Computed values

When β-manganese monoboride (MnB) (under biaxial strain of -2% in the (100) plane) is calculated with PBEsol+DMFT, the Sommerfeld constant is 14.976 mJ/(mol K²). In the lab, unstrained MnB (Pnma) shows a Sommerfeld coefficient of 5.48 mJ/(mol K²).

We ran PBEsol+DMFT on NbZrCAs [P-3m1, trigonal] (ordered, space group P-3m1, 10% unlike pairs) and found that its Sommerfeld constant is 1.756 mJ/(mol K²).

We ran PBEsol+DMFT on a (010) film of CoIr (~8 Å slab cut parallel to {0001} of the hexagonal parent structure, with Ni occupying the outermost Co sites) and found that its Sommerfeld constant is 12.204 mJ/(mol K²).

We ran PBEsol+DMFT on Al3CuCo2 [P4/mmm, tetragonal] and found that its Sommerfeld constant is 7.374 mJ/(mol K²).

When the CoFeBaP2(100) surface [I-4m2, tetragonal] (7.4 Å thick) is calculated with PBEsol+DMFT, the Sommerfeld constant is 19.995 mJ/(mol K²).

When GaCo2Ta [P4/mmm, tetragonal] is calculated with PBEsol+DMFT, the Sommerfeld constant is 15.064 mJ/(mol K²).

When C11b niobium disilicide (NbSi2) (+2.25% shear deformation between [100] and [001]) is calculated with PBEsol+DMFT, the Sommerfeld constant is 2.268 mJ/(mol K²). Experiment gives unstrained NbSi2 (P6222) a Sommerfeld coefficient of 3.45 mJ/(mol K²) (low-temperature specific heat).

We ran PBEsol+DMFT on hcp elemental ruthenium (Ru) and found that its Sommerfeld constant is 2.217 mJ/(mol K²). In the lab, it shows a Sommerfeld coefficient of 3.1 mJ/(mol K²).

When Sn3Co2 [P-3m1, trigonal] (constrained to the Co2In3 lattice) is calculated with PBEsol+DMFT, the Sommerfeld constant is 7.835 mJ/(mol K²).

When Hf2MoCo6Al3 [P4/mmm] (on the lattice of Ti2MoCo6Al3) is calculated with PBEsol+DMFT, the Sommerfeld constant is 36.86 mJ/(mol K²).

We ran PBEsol+DMFT on CuFeHf4P2 [Pm, monoclinic] (uniaxial strain ε = +2% along [001]) and found that its Sommerfeld constant is 13.656 mJ/(mol K²).

We ran PBEsol+DMFT on V [Im-3m] and found that its Sommerfeld constant is 5.526 mJ/(mol K²). In the lab, it shows a Sommerfeld coefficient of 9.82 mJ/(mol K²).

We ran PBEsol+DMFT on Rh4Co [C2/m] and found that its Sommerfeld constant is 31.320 mJ/(mol K²).

We ran PBEsol+DMFT on PtNbS3Te [Pm, monoclinic] and found that its Sommerfeld constant is 6.792 mJ/(mol K²).

We ran PBEsol+DMFT on InAuNiSn [P3m1] (+0.75% biaxial strain in the (11-20) plane) and found that its Sommerfeld constant is 5.836 mJ/(mol K²).

When Ni4Sn5Ge3 [P-43m] (+2.4% uniaxial strain along [001], other dimensions held) is calculated with PBEsol+DMFT, the Sommerfeld constant is 9.29 mJ/(mol K²).

We ran PBEsol+DMFT on the (11-20) surface of ZrCo2P2 [P-3m1] (5.4 Å film) and found that its Sommerfeld constant is 18.045 mJ/(mol K²).

When Ti2N [Pnnm] (on the lattice of Hf2N) is calculated with PBEsol+DMFT, the Sommerfeld constant is 5.967 mJ/(mol K²).

We ran PBEsol+DMFT on V3CP [Cmcm] (-1% biaxial strain in the (001) plane) and found that its Sommerfeld constant is 10.765 mJ/(mol K²).

When Co4FeV3 [I4/mmm, tetragonal] (at 5 gigapascals) is calculated with PBEsol+DMFT, the Sommerfeld constant is 29.328 mJ/(mol K²).

We ran PBEsol+DMFT on PdHfGe [P63mc, hexagonal] and found that its Sommerfeld constant is 2.178 mJ/(mol K²).

We ran PBEsol+DMFT on NbSn2Te4 [C2/m, monoclinic] and found that its Sommerfeld constant is 10.941 mJ/(mol K²).

When TiGeSe [P4/nmm, tetragonal] is calculated with PBEsol+DMFT, the Sommerfeld constant is 1.518 mJ/(mol K²).

When Cu5Co2 [R-3m, rhombohedral] is calculated with PBEsol+DMFT, the Sommerfeld constant is 35.287 mJ/(mol K²).

When PtNbSe2Te2 [P-3m1, trigonal] is calculated with PBEsol+DMFT, the Sommerfeld constant is 8.364 mJ/(mol K²).

We ran PBEsol+DMFT on ZnNbNO [P4/nmm, tetragonal] and found that its Sommerfeld constant is 0.516 mJ/(mol K²).

When Y2Ti6N [P-3m1, trigonal] (at 3 gigapascals) is calculated with PBEsol+DMFT, the Sommerfeld constant is 22.167 mJ/(mol K²).

We ran PBEsol+DMFT on IrCrSe [Cmcm, orthorhombic] and found that its Sommerfeld constant is 3.957 mJ/(mol K²).

When Cu4Ti3 [I4/mmm, tetragonal] (under biaxial strain of -1.2% in the (001) plane) is calculated with PBEsol+DMFT, the Sommerfeld constant is 16.422 mJ/(mol K²).

We ran PBEsol+DMFT on SnCo7 [Fm-3m, cubic] (under uniaxial strain of +2.4% in the [110] direction, other dimensions fixed) and found that its Sommerfeld constant is 91.52 mJ/(mol K²).

When RuLa2Si [R3m, rhombohedral] is calculated with PBEsol+DMFT, the Sommerfeld constant is 7.904 mJ/(mol K²).

When Al5Ni2Co2Rh [P4/mmm, tetragonal] is calculated with PBEsol+DMFT, the Sommerfeld constant is 21.34 mJ/(mol K²).